{"formula": "divanadium carbide", "sg": "P-3m1, No. 164", "xc": "r2SCAN meta-GGA", "phonon-limited resistivity at 300 K [μΩ cm]": 24.0}
{"formula": "ScIr3B (221)", "sg": "Pm-3m, No. 221", "xc": "r2SCAN meta-GGA", "surface energy [J/m2]": 2.30}
{"formula": "CuAl3P2Se2", "sg": "P-4m2, No. 115", "case": "at 300 K", "xc": "r2SCAN meta-GGA", "median speed (heat carriers along the best direction) [km/s]": 2.3, "median lifetime (heat carriers along the best direction) [ps]": 15}
{"formula": "MnAsTe4", "sg": "P2/m, No. 10", "xc": "r2SCAN+rVV10", "volume [Å³/atom]": 27.7}
{"formula": "C10H16Ag2I4N4", "sg": "P-1, No. 2", "xc": "r2SCAN+rVV10", "shear modulus [GPa]": 5.5, "Young's modulus [GPa]": 14.5, "Poisson ratio": 0.32, "density [g/cm³]": 3.20, "hydrostatic bulk modulus [GPa]": 13.3, "universal anisotropy index": 2.0}
{"formula": "copper aluminate spinel", "xc": "r2SCAN meta-GGA", "computed band gap [eV]": 0.00}
{"formula": "Ag3Sc3TiS8", "sg": "R-3m, No. 166", "case": "conduction electrons", "xc": "r2SCAN with spin–orbit coupling", "remark": "The undoped crystal's own electrons and holes change the coefficient by 10 μV/K or more up to 10¹⁸ per cm³ at 600 K and up to 10¹⁹ at 900 K, and the second set's often at heavier doping and lower temperature too. Those values, of which some even have their sign reversed, hang on the gap, and on giving electrons and holes the same relaxation time. r2SCAN usually makes a gap too narrow. HSE06 gives these bands a gap of 1.61 eV", "highest power factor over relaxation time (300 K) [×10¹⁰ W/(m K² s)]": 27, "highest power factor over relaxation time (600 K) [×10¹⁰ W/(m K² s)]": 37, "highest power factor over relaxation time (900 K) [×10¹⁰ W/(m K² s)]": 36}
{"formula": "Ho3CuGeS7", "sg": "P63", "case": "at 300 K", "xc": "r2SCAN meta-GGA", "cubic forces at classical thermal displacements percent of harmonic": 17, "four phonon percent of heat carrying phonons scattering": 7, "tunnelling percent of conductivity": 10}
{"formula": "In5Sn", "sg": "C2/m", "case": "119Sn Mössbauer spectrum", "xc": "r2SCAN meta-GGA", "isomer shift against CaSnO3 or SnO2 (Sn) [mm/s]": 2.61, "quadrupole splitting (Sn) [mm/s]": 0.67, "field gradient Vzz (Sn) [×10²¹ V/m²]": -7.89, "field gradient's asymmetry (Sn)": 0.43}
{"formula": "LaY2Au2Zn2Si4", "sg": "Immm, No. 71", "xc": "r2SCAN meta-GGA", "electrons per atom (filled shells, La 5d)": 2.5, "band centre from the Fermi level (filled shells, La 5d) [eV]": -2.41, "electrons per atom (filled shells, La 4f)": 0.2, "band centre from the Fermi level (filled shells, La 4f) [eV]": -1.99, "electrons per atom (filled shells, Y 4d)": 2.3, "band centre from the Fermi level (filled shells, Y 4d) [eV]": -2.41}
{"formula": "SrNbO3", "sg": "P4/mbm, No. 127", "xc": "mBEEF", "remark": "doubtful: it includes the strain energy of another functional's geometry", "energy of formation [eV/atom]": -3.08}
{"formula": "LaMgPd6", "sg": "P4/mmm", "xc": "r2SCAN meta-GGA", "wavelength (dip in reflectance) [nm]": 570, "reflectance (dip in reflectance) [%]": 46}
{"formula": "RhAl3", "sg": "Pmmn, No. 59", "xc": "DFT (PBEsol)", "bulk modulus [GPa]": 145}
{"formula": "Co(SO4)F", "sg": "P-1, No. 2", "case": "at 600 K", "xc": "r2SCAN+U", "frequency below which heat is carried (50%) [cm-1]": 78, "frequency below which heat is carried (90%) [cm-1]": 332}
{"formula": "ordered K0.5Li0.5HgI3", "sg": "R-3, No. 148", "xc": "r2SCAN+rVV10", "mean Bader charge (K) [e]": 0.82, "mean Bader charge (Li) [e]": 0.91, "mean Bader charge (Hg) [e]": 0.46, "mean Bader charge (I) [e]": -0.44}
{"formula": "CrSn2F11", "sg": "Iba2, No. 45", "xc": "r2SCAN+U", "electrons per atom (filled shells, F 2p)": 5.6, "band centre from the valence band top (filled shells, F 2p) [eV]": -3.10}